Calculated properties

La2Pd4SnSi3 (P-4m2) by r2SCAN → Sn 5s PDOS per atom integrated over occupied states 1.3, DOS-weighted average of E − EF over occupied Sn 5s states -7.86 eV, Sn 5p PDOS per atom integrated over occupied states 2.6, DOS-weighted average of E − EF over occupied Sn 5p states -3.38 eV, Si 3p PDOS per atom integrated over occupied states 2.8, DOS-weighted average of E − EF over occupied Si 3p states -3.15 eV
Mg6NiO8 (Fm-3m) by r2SCAN+U → 4-phonon to total scattering rate ratio τ_4ph⁻¹/τ_tot⁻¹ for heat-carrying modes (phonon BTE, r2SCAN+U, 300 K) 3.5 %
Ba3Fe2InO9 (P-3m1), Al substituting for Fe, 1 in 4 by HSE06 → total magnetic moment per cell 9.711 μ_B, largest local spin magnetic moment μ_spin 3.323 μ_B
La3Ni7Rh2 (R-3m) by r2SCAN → ħω_p 2.27 eV, rms Fermi velocity ⟨v_F²⟩^(1/2) 2.14 ×10⁵ m/s, ρ0 × λ 23.6 ×10⁻¹⁶ Ω m², ħω_p,min 2.24 eV, plasma frequency along the direction where it is highest 2.32 eV, ρλ along the most favorable axis 22.6 ×10⁻¹⁶ Ω m²
GdNbO4 (gadolinium niobate) (I41/a), biaxial ε∥ = +2.4%, (001) plane by PBEsol → largest local spin magnetic moment μ_spin 6.786 μ_B, energy relative to the unstrained structure 12.66 meV atom⁻¹, mean biaxial stress (tension positive) 6.733 GPa
Li8USe6 (R-3) by r2SCAN → unsigned on-site spin magnetic moment (U, w/ SOC) 1.87 μ_B
RbNa4CuO2Se (P4/mmm) by PBEsol → min. optical phonon freq. at Γ (imag. as negative) 61.05 cm^-1, one-third of the trace of the high-frequency dielectric tensor 3.733, static refractive index n(0) averaged over directions 1.932
rhombohedral PrOF by r2SCAN → electron effective mass m* 1.20 m₀